Computed values

With r2SCAN+U, we obtain for TiV2O7 [P21/c] (temperature: 300) a lattice thermal conductivity along c at 300 K by the Boltzmann equation in r2SCAN+U of 1.81 W/(m K).